First-principles data

GaGe2 (space group I41/amd) by r2SCAN → unit cell volume (12 atoms) 277.7 Å³
PtAg24Sn7 (space group Imm2) by r2SCAN → unit cell volume (Z = 2) 1186 Å³, volume per atom 18.53 Å³
MgZn2S3 (space group Cmc21) by HSE06 → unit cell volume 500.9 Å³, number of formula units Z 4
HfTa2VC3 (space group R3m) by SevenNet-0 (machine-learned potential) → unit cell volume (hexagonal axes) 262.8 Å³, number of atoms in the cell 21, volume per atom 12.51 Å³
NaLiSb2Se4 (space group Pmm2) by PET-OMAD-S (machine-learned potential) → unit cell volume 192.0 Å³, number of formula units Z 1
wurtzite magnesium oxide (space group P63mc) by PET-OMat-S (machine-learned potential) → unit cell volume 48.82 Å³, number of formula units Z 2
CaMg2Co9 (space group R-3m) by r2SCAN → unit cell volume (hexagonal axes, 36 atoms) 488.2 Å³
Ni3P (trinickel phosphide) (space group Pm-3m) by PBE → unit cell volume 42.84 Å³, number of atoms in the cell 4
Ba2MnO3 (space group C2/c) by PBE (remark: not the ground state) → unit cell volume 872.7 Å³, number of formula units Z 8
PbSi6C (space group P3m1) by PET-OMat-S (machine-learned potential) → unit cell volume 151.4 Å³, number of formula units Z 1
In2AsPS6 (space group Imm2) by SevenNet-l3i5 (machine-learned potential) → unit cell volume 555.7 Å³, number of atoms in the cell 20, volume per atom 27.79 Å³
Na2Au2Zn (space group I4/mmm) by r2SCAN → unit cell volume 244.8 Å³, number of formula units Z 2, volume per atom 24.48 Å³
Sb2B3P4As (space group R3m) by HSE06 → unit cell volume (hexagonal axes) 547.5 Å³, number of formula units Z 3
YSeCl (space group Pmmn) by SevenNet-0+D3(BJ) (machine-learned potential) → unit cell volume (6 atoms) 167.0 Å³
BaCuScTe3 (space group Cmcm) by r2SCAN+rVV10 → unit cell volume 695.0 Å³, number of formula units Z 4, volume per atom 28.96 Å³
NaIrS2 (space group R-3m) by PET-OMAD-S (machine-learned potential) → unit cell volume (hexagonal axes, 12 atoms) 209.7 Å³
Mn4FePt3 (space group Pmmm) by PBEsol → unit cell volume 108.5 Å³, number of atoms in the cell 8
VAs2 (vanadium diarsenide) (space group C2/m) by r2SCAN → unit cell volume 192.1 Å³, number of atoms in the cell 12
Co4NiSi10 (space group C2/m) by GFN1-xTB (tight binding) → unit cell volume 415.4 Å³, number of formula units Z 2
Li2ZnGeSe4 (space group I-42m) by PBEsol → unit cell volume (Z = 2) 361.8 Å³, volume per atom 22.61 Å³
In4N2PAs (space group Pm) by HSE06 → unit cell volume (8 atoms) 166.4 Å³
Ga4AlAs5 (space group R3m) by r2SCAN → unit cell volume (hexagonal axes, 30 atoms) 683.1 Å³
Cu2CdZrS2Se2 (space group Fmm2) by HSE06 → unit cell volume 742.7 Å³, number of formula units Z 4
In6Sb5Bi (space group P-4m2) by PBE → unit cell volume (12 atoms) 445.3 Å³, volume per atom 37.11 Å³